Calculated properties

DFT-HSE06 gives Cd₃Be₃Se₂Te₄ (space group Cm) a mean distance d_avg of the 4 nearest atoms from the Be site of 2.445 Å.